We ran r²SCAN+rVV10 on triclinic Tl4Ta2Se11 (P-1) and found that its energy separation between the two highest valence bands is 0.01 eV.
We ran r²SCAN on hexagonal Nb4C2SbP (P-6m2) and found that its plasma energy ħω_p is 4.59 eV, its root mean square (RMS) electron velocity on the Fermi surface is 5.06 ×10⁵ m/s, its bulk resistivity × electron mean free path is 12.9 ×10⁻¹⁶ Ω m², its smallest intraband plasma frequency is 4.56 eV, its maximum plasma frequency is 4.61 eV and its ρλ along the most favorable axis is 12.7 ×10⁻¹⁶ Ω m².
We ran PET-OMAD-S (machine-learned potential) on cubic MgHfIrZn (F-43m) and found that its atomic volume is 16 A^3/atom.
When Rb2KTlI4 (P2/m) (+1.2% uniaxial strain along [100]) is calculated with GGA-PBEsol (remark: without LO-TO splitting), the highest phonon wavenumber at q = 0 (without LO–TO splitting) is 108 cm⁻¹.
We ran r²SCAN on monoclinic Y3Ni2Cu4 (C2/m) and found that its Y 4d projected DOS at the Fermi level (states/eV per Y atom) is 0.97, its Ni 3d projected DOS at the Fermi level (states/eV per Ni atom) is 0.47 and its Cu 3d projected DOS at the Fermi level (states/eV per Cu atom) is 0.096.
When monoclinic Ba2SiS4 (barium orthothiosilicate) (P2_1/m) is calculated with r²SCAN+SOC (remark: doubtful), the hole conductivity effective mass (directional harmonic mean) is 0.794 m_0.
When tetragonal Ti2RuPdSb2 (I-42d) is calculated with r²SCAN (remark: signs depend on the cell's orientation), the piezoelectric coefficient d14 is 15.8 pC/N and the piezoelectric coefficient d36 is 19.5 pC/N.
We ran r²SCAN with HSE06 band edges on Y on Al's site in YAG (Y3Al5O12) (Ia-3d) (site 16a at 0 0 0, in the growth that favours it most) and found that its ΔE_f(q = 0) with the Fermi energy at the VBM is 1.11 eV.